{"formula": "amorphous W61Si17Zr13Ti9", "xc": "r²SCAN", "remark": "a learned potential made the glass; this method failed its lab check", "total thermal conductivity at 300 K [W/(m K)]": 4.62, "electronic thermal conductivity at 300 K [W/(m K)]": 4.16, "vibrational thermal conductivity at 300 K [W/(m K)]": 0.46}
{"formula": "Mo72Ti16Nb12 glass", "xc": "r²SCAN", "remark": "a learned potential made the glass; some cells are partly ordered; this method failed its lab check", "total thermal conductivity at 300 K [W/(m K)]": 7.42, "electronic thermal conductivity at 300 K [W/(m K)]": 6.64, "vibrational thermal conductivity at 300 K [W/(m K)]": 0.78}
{"formula": "amorphous W76Al24", "xc": "r²SCAN", "remark": "a learned potential made the glass; some cells are partly ordered; this method failed its lab check", "total thermal conductivity at 300 K [W/(m K)]": 4.83, "electronic thermal conductivity at 300 K [W/(m K)]": 4.35, "vibrational thermal conductivity at 300 K [W/(m K)]": 0.48}